Calculated properties

Compound  Symmetry  Method  E_f [eV atom⁻¹]
Co3AlO6  R3  DFT-r2SCAN  -1.8